Computed values

At the r2SCAN+rVV10 level, Ba2Zn4AlGaGe2 (space group Amm2) shows a unit cell volume of 429.8 Å³ and a number of formula units Z of 2. According to TM, Ca3GeO5 (space group P-43m) has a unit cell volume of 130.1 Å³ and a number of atoms in the cell of 9. At the GGA-PBEsol level, B2 CaTl shows a unit cell volume (2 atoms) of 55.47 Å³. At the PBE0+SOC level, B3As2Sb (space group P-4m2) shows a unit cell volume (12 atoms) of 179.3 Å³. According to PET-OMat-S (machine-learned potential), Ti8NbVCo2 (space group I4/mmm) (remark: doubtful: it relaxed to a cell whose proportions differ from the given one's by over 8%) has a unit cell volume of 373.3 Å³ and a number of formula units Z of 2. At the MACE-MPA-0 (machine-learned potential) level, La2SnSe (space group P4/mmm) shows a unit cell volume of 128.6 Å³, a number of atoms in the cell of 4 and a volume per atom of 32.16 Å³. At the PET-OMAD-S (machine-learned potential) level, LiMgSn (space group P63/mmc) shows a unit cell volume (Z = 2) of 129.4 Å³ and a volume per atom of 21.57 Å³. According to PET-OMAD-S (machine-learned potential), Nb2WMo4 (space group Fmm2) has a unit cell volume (Z = 4) of 446.3 Å³.